DFT results

r²SCAN run on Ti3N2 [Pnma] finished: bulk elastic modulus = 215 GPa